First-principles data

Formula	Symmetry	Theory	Conventional cell volume [Å³]	Number of formula units Z	Volume per atom [Å³]
Ta-Ir-Cu compound TaIr2Cu	No. 123	SCAN	55.74	1	13.93